{"compound": "Fe3Co4In", "space_group": "Im-3m", "method": "DFT-r2SCAN", "volume [Å³ per atom]": 12}
{"compound": "tetragonal ScHf7Os8", "space_group": "P4/mmm, no. 123", "method": "the Boltzmann equation for a metal (on r2SCAN's electron-phonon coupling, with PBEsol's spin-orbit correction)", "mean free path of electrons at 300 K in r2SCAN, with any correction for spin-orbit coupling [nm]": 79.9, "phonon-limited resistivity at 300 K in r2SCAN, with any correction for spin-orbit coupling [μΩ cm]": 3.50, "resistivity at 300 K of a square wire 8 nm wide in r2SCAN, with any correction for spin-orbit coupling [μΩ cm]": 27.8, "Drude lifetime of the electrons at 300 K [fs]": 85.2, "ratio of the highest to the lowest resistivity by direction in r2SCAN, with any correction for spin-orbit coupling": 1.13, "phonon-limited resistivity at 300 K along the best direction in r2SCAN, with any correction for spin-orbit coupling [μΩ cm]": 3.24}
{"compound": "monoclinic MgBe2S3", "space_group": "Cc, no. 9", "system": "Mg-site Al, optimal growth conditions for forming the defect", "method": "r2SCAN with HSE06 band edges", "remark": "further charges may be stable", "formation energy with Fermi level at valence band top (charge +1) [eV]": -2.63, "formation energy with Fermi level at valence band top (charge -1) [eV]": 5.31}
{"compound": "β-GaS", "space_group": "P6_3/mmc, no. 194", "system": "2p3/2 core orbital of gallium", "method": "DFT-HSE06", "binding energy from the valence band top [eV]": 1114.04}
{"compound": "zinc-blende Si0.5Ge0.5", "system": "P-H pair (P_Si–H_i), ordered alloy phase", "method": "DFT-HSE06", "remark": "P_Si(+1) can rearrange into a lower defect", "binding energy (positive if they attract) (Fermi level at mid-gap) [eV]": 0.43, "binding energy (positive if they attract) (Fermi level at the conduction band's bottom) [eV]": 0.43, "binding energy (positive if they attract) (between neutral defects) [eV]": 1.34}
{"compound": "tetragonal Fe5Ni4", "space_group": "I4/mmm, no. 139", "method": "DFT-r2SCAN", "mean phonon frequency (Fe) [cm-1]": 213, "mean phonon frequency (Ni) [cm-1]": 193}
{"compound": "W3MoSe4S4", "space_group": "P3m1", "method": "r2SCAN + SOC", "remark": "The undoped crystal's own electrons and holes change the coefficient by 10 μV/K or more up to 10¹⁹ per cm³ at 900 K, and the second set's often at heavier doping and lower temperature too. Those values hang on the gap, and on giving electrons and holes the same relaxation time. r2SCAN usually makes a gap too narrow. HSE06 gives these bands a gap of 0.95 eV", "undoped conductivity over relaxation time (a, 600 K) [×10¹⁸ per Ω m s]": 0.0076, "undoped conductivity over relaxation time (a, 900 K) [×10¹⁸ per Ω m s]": 0.13}
{"compound": "hexagonal SrAgGa(0001) slab", "space_group": "P-6m2, no. 187", "system": "terminated by a half-occupied layer of Sr, with AgGa beneath", "method": "DFT-r2SCAN", "work function [eV]": 2.2}
{"compound": "orthorhombic RhGa5", "space_group": "Cmcm, no. 63", "method": "DFT-r2SCAN", "states at the Fermi level per eV per atom of its element (Rh 4d)": 0.45, "states at the Fermi level per eV per atom of its element (Ga 4s)": 0.071, "states at the Fermi level per eV per atom of its element (Ga 4p)": 0.25}
{"compound": "monoclinic K2NaSc3Se6", "space_group": "Cm, no. 8", "method": "DFT-PBEsol", "transverse speed of sound in a polycrystal [km/s]": 2.505, "elastic Debye temperature [K]": 284.9}
{"compound": "Ca2Sb2O5", "space_group": "Pnma", "method": "DFT-r2SCAN", "energy above hull [meV/atom]": 0.0, "cohesive energy [eV/atom]": 4.93, "density [g/cm³]": 4.55, "formation energy with spin-orbit coupling [eV/atom]": -2.316}
{"compound": "PbSiTe3", "space_group": "C2/m", "method": "r2SCAN+rVV10", "volume [Å³ per atom]": 34}
{"compound": "hexagonal Rh2Ir", "space_group": "P6_3/mmc, no. 194", "method": "DFT-r2SCAN", "shear modulus [GPa]": 164, "Young's modulus [GPa]": 418}
{"compound": "cubic AgAlCr4Se8", "space_group": "F-43m, no. 216", "method": "r2SCAN and HSE06", "elastic constant (C11) [GPa]": 107, "elastic constant (C12) [GPa]": 60.4, "elastic constant (C44) [GPa]": 36.8}
{"compound": "tellurite (TeO2)", "system": "T/K = 600", "method": "r2SCAN+rVV10", "frequency below which heat is carried in 100 nm grains (50%) [cm-1]": 50, "frequency below which heat is carried in 100 nm grains (90%) [cm-1]": 325}
{"compound": "monoclinic MgPd8As2", "space_group": "Cm, no. 8", "method": "DFT-r2SCAN", "resistivity times mean free path along worst axis [×10⁻¹⁶ Ω m²]": 26.9}
{"compound": "tetragonal Y5CuAu4", "space_group": "P4/mmm, no. 123", "method": "DFT-r2SCAN", "nearest neighbours (Y–Cu) [Å]": 3.04, "nearest neighbours (Y–Au) [Å]": 3.09}
{"compound": "monoclinic C14H16CuN2O6", "space_group": "P2_1/c, no. 14", "method": "DFT-HSE06", "calculated least direct gap [eV]": 4.22}
{"compound": "VN(100) [Fm-3m]/BiInO3(010) [Pna2_1] interface, lattice match 3", "method": "r2SCAN+rVV10", "shortest distance across [Å]": 1.97, "interface dipole [eV]": -0.557}
{"compound": "trigonal NaFeAlH6", "space_group": "P312, no. 149", "method": "DFT-r2SCAN", "remark": "doubtful", "hole mass (harmonic mean over directions) [m_e]": 6.345}
{"compound": "trigonal HgTe", "space_group": "P3_221, no. 154", "system": "under biaxial strain of +2% in the (11-20) plane, other dimensions fixed", "method": "DFT-PBEsol", "lowest optical phonon at the zone centre (negative if imaginary) [cm⁻¹]": 17.36}
{"compound": "alpha-HgS", "measured": "band gap 2.1 eV (red form)", "method": "r2SCAN+rVV10", "calculated least direct gap [eV]": 1.68}
{"compound": "rhombohedral RhPt3Al4", "space_group": "R3, no. 146", "method": "DFT-r2SCAN", "mean Bader charge (Rh) [e]": -1.86, "mean Bader charge (Pt) [e]": -2.21, "mean Bader charge (Al) [e]": 2.12}
{"compound": "NaCa2AsO", "space_group": "P4/mmm", "method": "mBEEF", "volume [Å³ per atom]": 20}